{"formula": "Co1 Ru2 V3", "sg": "P4/mmm", "xc": "r2SCAN meta-GGA", "unit-cell volume (Z = 1) [Å³]": 77.76}